At the r2SCAN meta-GGA level, Pt5Ba8 [Amm2] shows a unit cell volume of 911.6 Å³, a number of atoms in the cell of 26 and a volume per atom of 35.06 Å³.
According to AM05, Zn2Ag [P-3m1] has a volume of the unit cell of 44.09 Å³, a number of atoms in the cell of 3 and a volume per atom of 14.70 Å³.